LaAgGa (Imm2)
functional: DFT (r2SCAN)
elastic constant (C11): 135 GPa
elastic constant (C12): 37.3 GPa
elastic constant (C13): 50.4 GPa
elastic constant (C22): 92.8 GPa
elastic constant (C23): 44.2 GPa
elastic constant (C33): 107 GPa

Rb₂PaBr₄Cl₂ (C2/m)
functional: r2SCAN+rVV10
nearest neighbours (Pa–Cl): 2.61 Å
nearest neighbours (Pa–Br): 2.81 Å
nearest neighbours (Rb–Cl): 3.32 Å

SrMn₂Sb₂ (P3̄m1), T = 300 K
functional: r2SCAN+rVV10
lattice thermal conductivity within one 100 nm grain (a): 4.4 W/(m K)
lattice thermal conductivity within one 100 nm grain (b): 4.4 W/(m K)
lattice thermal conductivity within one 100 nm grain (c): 3.9 W/(m K)

AgCu₂ (Cmcm)
functional: DFT (PBEsol)
density of states within about 0.2 eV of the Fermi level: 0.307 states/eV per atom

ilmenite-type ZnGeO3 (R-3)
functional: DFT (PBEsol)
lowest optical phonon at the zone centre (negative if imaginary): 125.8 cm⁻¹
mean electronic relative permittivity: 4.466
long-wavelength refractive index (mean over directions): 2.113
birefringence (extraordinary less ordinary index): -0.047

alluaudite-type NaCo₃(HAsO₄)₂(AsO₄)
functional: r2SCAN+U
bulk modulus: 106 GPa

HgSb₂ (P3̄m1)
functional: hybrid DFT (HSE06)
calculated band gap with spin-orbit coupling: 0.00 eV

ZrTiIr₂ (Cmcm)
functional: DFT (r2SCAN)
bulk modulus: 208 GPa

Tl₂MgV₃F₁₂ (C2/m)
functional: r2SCAN+U
net moment: 0.39 μB/atom

MnAl₃Ge (Imm2)
functional: DFT (r2SCAN)
net moment: 0.03 μB/atom

YRuSi (P6̄m2)
functional: DFT (PBEsol)
lowest optical phonon at the zone centre (negative if imaginary): 114.0 cm⁻¹

Ti₆Ga₂C (P4/mmm)
functional: PBEsol+SOC
density of states within about 0.2 eV of the Fermi level: 1.058 states/eV per atom